Computed values

Compound & Method & Remark & Separation work [J m⁻²] & Adhesion work (no more than twice the surface energy of the metal) [J m⁻²] & Contact angle [°] \\
\hline
C54-type TiSi$_2$ (001) covered by TiAl (101) & r2SCAN+rVV10 & this method failed its lab check & 3.89 & 3.89 & 26 \\